formula & symmetry & theory & relative coherence contribution to the lattice thermal conductivity at 300 K (dispersion-corrected r2SCAN) [%] & κ$_{ph}$ anisotropy ratio (max/min, 300 K, r2SCAN-BTE) & minimum over directions of the lattice thermal conductivity κ$_l$ at 300 K from r2SCAN Boltzmann transport [W/mK] & mode-averaged phonon linewidth normalized by frequency at 300 K in r2SCAN with van der Waals corrections [%] & isotropic average of the lattice thermal conductivity tensor at 300 K (Boltzmann transport, r2SCAN meta-GGA) [W/mK] \\
\hline
tetragonal Tl2HgSnTe4 & I-42m, #121 & Boltzmann equation in r2SCAN+rVV10 & 22.32 & 1.83 & 0.24 & 7.9 & 0.30 \\